Q: What does PBEsol give for RuCaSrO4 in I4mm, #107?
A: The cell volume is 179.0 Å³ and the number of formula units Z is 2.

Q: What does PBE give for HfZrVNb2N5 in Imm2?
A: The cell volume is 218.6 Å³, the number of atoms in the cell is 20 and the volume per atom is 10.93 Å³.

Q: What does TPSSh give for KCsH2Br4 in I422, #97?
A: The cell volume is 543.3 Å³ and the number of atoms in the cell is 16.

Q: What does r²SCAN give for RuLa2Si3 in P6/mmm, #191?
A: The cell volume is 260.2 Å³ and the number of atoms in the cell is 12.